{"compound": "vacancy-ordered double perovskite Rb2SeBr6", "method": "SevenNet-l3i5 (machine-learned potential)", "cell volume [Å³]": 1283, "number of formula units Z": 4, "volume per atom [Å³]": 35.65}
{"compound": "RbCuMg3Te4", "space_group": "C2/m", "method": "HSEsol", "unit cell volume (Z = 4) [Å³]": 1239, "volume per atom [Å³]": 34.42}
{"compound": "CaGa2Si2As2", "space_group": "R-3m", "method": "r2SCAN meta-GGA", "conventional cell volume (hexagonal axes) [Å³]": 463.1, "number of atoms in the cell": 21, "volume per atom [Å³]": 22.05}
{"compound": "copper(I) vanadate (Cu3VO4)", "space_group": "I-42m", "method": "r²SCAN+SOC", "unit cell volume [Å³]": 183.6, "number of atoms in the cell": 16, "volume per atom [Å³]": 11.47}